| Crystal | Symmetry | Case | Functional | Result |
|---|---|---|---|---|
| brownmillerite-type In$_2$O$_5$Sr$_2$ | - | - | derived from DFT (r2SCAN) | band gap of the r2SCAN starting point for G0W0 1.47 eV |
| orthorhombic CsSe$_3$TbZn | Cmcm, no. 63 | zirconium at the terbium position (Zr$_{\mathrm{Tb}}$) | r2SCAN+rVV10 with HSE06 band edges | zero-phonon line energy E$_{ZPL}$ for capture of a hole by the defect with charge 0 2.03 eV; relaxation energy E$_{rel}$ (hole capture, initial charge 0) 0.34 eV; mean energy of the phonons coupled to hole capture by a centre of charge 0 22 meV; lower-bound Huang-Rhys factor for capture of a hole by the defect with charge 0 15.5; classical activation energy for non-radiative capture of a hole by the defect with charge 0 2.10 eV; luminescence band maximum for radiative capture of a hole by the defect with charge 0 1.69 eV |